AgCaSb(010) surface [#62], film 9.1 angstroms in thickness by TASK => E_vac − E_CBM 2.41 eV
ordered Mg0.75Cd0.25S(211) surface [#215], top layer half a layer of Mg2S2, then MgCdS2, from the bulk band edges by hybrid DFT (HSE06) => E_vac − E_CBM 3.33 eV
hexagonal perovskite Ba5O15Ta4(01-11) surface, top layer O, then Ba, from the bulk band edges by hybrid DFT (HSE06) => E_vac − E_CBM -0.16 eV
Cr2O6SnZn(01-15) surface [#146], top layer O, then Zn, from the bulk band edges by r²SCAN+U => E_vac − E_CBM 3.44 eV
BeCu2SiTe4(001) surface [#121], top layer half a layer of Cu, then 2 Te, from the bulk band edges by hybrid DFT (HSE06) => E_vac − E_CBM 3.74 eV
Ca2SnTe3(100) surface [#71], film 8.9 angstroms in thickness by hybrid DFT (HSE06) => E_vac − E_CBM 2.85 eV
AgC2O6Y(22-1) surface [#15], top layer O, then O and 2 O, from the bulk band edges by hybrid DFT (HSE06) => E_vac − E_CBM 2.64 eV
wurtzite-stannite Cu2ZnGeS4 [Pmn21], (010) surface, ending in Cu2S2 over ZnGeS2, from the bulk band edges by DFT (r2SCAN) => E_vac − E_CBM 4.15 eV
ScRhTe [F-43m], (111) surface, ending in half a plane of Te over Rh, from the bulk band edges by DFT (r2SCAN) => E_vac − E_CBM 3.98 eV
SSn(001) surface [#19], film 13.9 angstroms in thickness by DFT-PBEsol => E_vac − E_CBM 3.61 eV [experimental value: SSn (Pnma): surface electron affinity 3.65 eV (single crystal, 300 K, XPS and IPES)]
Cd2MgTe4Zn(001) surface [#82], top layer Mg (out of MgCd), then 2 Te, from the bulk band edges by r²SCAN+rVV10 => E_vac − E_CBM 4.78 eV
GeO8TiZr2(010) surface [#44], film 9.9 angstroms in thickness by hybrid DFT (HSE06) => E_vac − E_CBM 4.69 eV
HgCdO2 [C2/m], (11-1) surface, ending in O over HgCd, from the bulk band edges by hybrid DFT (HSE06) => E_vac − E_CBM 4.22 eV
Ba4InIrO8 [Cmmm], (041) surface, ending in BaO over 2 O, from the bulk band edges by DFT (r2SCAN) => E_vac − E_CBM 2.65 eV
SnI2 [C2/m], (100) surface, ending in half a plane of Sn over I, from the bulk band edges by r²SCAN+rVV10 => E_vac − E_CBM 3.51 eV
InS4ScZn(001) surface [#74], top layer half a layer of Zn, then Sc2S4, from the bulk band edges by hybrid DFT (HSE06) => E_vac − E_CBM 4.13 eV
Cl6Cs2Ir(331) surface [#225], top layer 2 Cl, then CsCl, from the bulk band edges by hybrid DFT (HSE06) => E_vac − E_CBM 5.82 eV
chalcopyrite AlCuSe2(110) surface, top layer AlCuSe2, then AlCuSe2, from the bulk band edges by DFT (r2SCAN) => E_vac − E_CBM 3.82 eV
Fe3Ge2V2(10-11) surface [#160], top layer half a layer of Ge, then Fe, V, Fe, Ge and Fe, from the bulk band edges by hybrid DFT (HSE06) => E_vac − E_CBM 3.70 eV
AsCaCu(10-12) surface [#194], top layer CuAs, then 2 Ca, from the bulk band edges by DFT (r2SCAN) => E_vac − E_CBM 2.98 eV
Cu2GaInSe2Te2(11-1) surface [#5], top layer Se, then In, from the bulk band edges by r²SCAN+rVV10 => E_vac − E_CBM 4.73 eV
F2HLi(10-14) surface [#166], top layer F, then LiH, from the bulk band edges by DFT (r2SCAN) => E_vac − E_CBM 0.76 eV
CdN2Si(102) surface [#122], top layer N, then Cd2Si2N2, from the bulk band edges by hybrid DFT (HSE06) => E_vac − E_CBM 3.50 eV
CuGaGeTe4 [I-4], (001) surface, ending in 2 Te over CuGe, from the bulk band edges by r²SCAN+rVV10 => E_vac − E_CBM 4.69 eV